At the r2SCAN level, Ca2NCl (calcium nitride chloride) (R-3m) shows a shear modulus of 43.5 GPa, a Young modulus of 107 GPa, a Poisson's ratio σ of 0.23, a mass per unit volume of 2.84 g cm⁻³, an incompressibility K of 64.7 GPa and an A^U of 0.17.

According to r2SCAN+rVV10 with HSE06 band edges, WSeTe on WTeS (remark: this method failed a lab check: barrier for holes) has a valence band step from WSeTe to WTeS of -1.282 eV.

According to r2SCAN+U, VOF (vanadium(III) oxyfluoride) (Cmmm) has a shear modulus of 101 GPa and a Young modulus of 257 GPa.

At the r2SCAN level, Ho2O2Se (P-3m1) shows a bulk modulus B0 of 125 GPa.

At the r2SCAN level, Y5ScAu6 (Immm) shows a DOS at the Fermi level of 0.53 per eV per atom.

At the r2SCAN+rVV10 level, tetragonal BaTiO3(110) covered by orthorhombic PtO2(100) shows a separation work of 1.87 J m⁻², a shortest distance across the interface of 1.98 angstrom and an interface dipole of 1.98 eV.

According to r2SCAN, Na2LiNpO4 (P2/m) has an E above hull of 21 meV per atom, a cohesive energy per atom of 5.01 eV per atom, a mass per unit volume of 5.88 g cm⁻³ and a ΔHf (incl. SOC) of -2.598 eV per atom.

According to r2SCAN, Ba3Cu2HgO6 (P4/mmm) has a mean-field ordering temperature of 322 K, a TCW of -329 K, a magnon bandwidth of 515 meV, a maximum magnon velocity v_max of 130 km s⁻¹ and a lowest spin-wave speed c_min of 12 km s⁻¹.

According to SOGGA, IrPd3 (Pm-3m) (fixed IrRh3 cell) (remark: doubtful) has a mean density of states in a window of roughly ±0.2 eV centred on EF of 1.231 states/eV per atom and a Fermi velocity averaged over the Fermi surface of 3.521 10⁵ m/s.

According to HSE06, N on O's site in Sr3CaHf4O12 (Pm) (site 2c at 0.71 0.29 0.69) (remark: further charges may be stable) has a triple donor level (+3/+2) above Ev of 1.40 eV, a triple donor level (+3/+2) below Ec of 4.50 eV, a transition level (+2/0) above Ev of 1.83 eV, a transition level (+2/0) below Ec of 4.07 eV, an acceptor level (0/−1) above Ev of 2.27 eV and an acceptor level (0/−1) below Ec of 3.63 eV.

At the r2SCAN level, LuRhIn5 (P4/mmm) shows a nearest-neighbour Rh–In distance of 2.74 angstrom, a shortest In–In distance of 2.97 angstrom and a nearest-neighbour Lu–In distance of 3.18 angstrom.

According to r2SCAN, WNbC2 (Pmm2) (remark: without LO-TO splitting) has a highest-frequency Γ mode without LO–TO splitting of 643 1/cm.

At the HSE06 level, fluorine replacing oxygen (FO) in Sc2WO6 (P42/mnm) (4f site at (0.29, 0.29, 0)) (remark: further charges may be stable) shows a donor level (+1/0) above Ev of 3.31 eV and a donor level (+1/0) below Ec of 0.62 eV.

At the r2SCAN level, Sc3InAl2N6 (P-3m1) shows a lattice parameter along the a axis of 3.117 angstrom, a length of lattice vector c of 15.12 angstrom, a mass per unit volume of 5.060 g cm⁻³ and a nearest-neighbor distance averaged over all atoms of 2.173 angstrom.

At the HSE06 level, the (010) surface of La5Si2BO13 (Pm) (ending in half a plane of La over 2 O, from the bulk band edges) shows a surface electron affinity (EA) of -1.0 eV.

According to HSE06, Ni on Zr's site in ZrO2 (Pca21) has a transition level (−3/−4) above Ev of 5.43 eV and a transition level (−3/−4) below Ec of 0.08 eV.

According to r2SCAN, Rh4AgZn5 (P4/mmm) has a plasma energy of 5.65 eV, an rms band velocity at the Fermi level of 6.97 ×10⁵ m/s, a ρ0λ product of 11.3 ×10⁻¹⁶ Ω m², a lowest plasma frequency ωp of 4.52 eV, a maximum plasma energy ħω_p of 6.13 eV and a product of resistivity and electron mean free path along the most favourable axis of 9.20 ×10⁻¹⁶ Ω m².

At the r2SCAN level, NdMgSi2 (I41/amd) shows a shortest Si–Si distance of 2.31 angstrom, a nearest-neighbour Mg–Si distance of 2.76 angstrom and a nearest-neighbour Nd–Si distance of 3.11 angstrom.

According to dielectric-dependent PBE0, a 4H-SiC channel with an a-Sc0.5Si0.5O1.5N0.17 dielectric (remark: a learned potential made the glass) has a computed insulator bandgap Eg of 6.582 eV.

According to r2SCAN, LiSrPO4 (lithium strontium orthophosphate) (P61) has a nearest-neighbour P–O distance of 1.54 angstrom, a nearest-neighbour Li–O distance of 1.87 angstrom and a nearest-neighbour Sr–O distance of 2.54 angstrom.

At the PBEsol level, K2PdCd2Cl8 (C2/m) shows a mean distance between the cadmium site and the 2 closest atoms of 2.455 angstrom.

According to r2SCAN+U, Ni(VO)2(PO4)2 (P21/c) has a phonon free energy at 50 K of 90 meV per atom, a phonon free energy at 100 K of 90 meV per atom, a phonon free energy at 200 K of 83 meV per atom, a phonon free energy at 298 K of 71 meV per atom, a phonon free energy at 600 K of 1 meV per atom and a phonon free energy at 1000 K of -143 meV per atom.

At the r2SCAN level, HfTi2Ni3PdAs4 (Pm) shows a Hf-5d N(EF) per eV per Hf atom of 0.20, a Ti-3d N(EF) per eV per Ti atom of 0.42, a Ni-3d N(EF) per eV per Ni atom of 0.17, a Pd-4d N(EF) per eV per Pd atom of 0.073, an As-4s N(EF) per eV per As atom of 0.005 and an As-4p N(EF) per eV per As atom of 0.069.

At the PBEsol level, Ti6Cr7 (R-3m) shows a formation enthalpy of 0.0 eV per atom.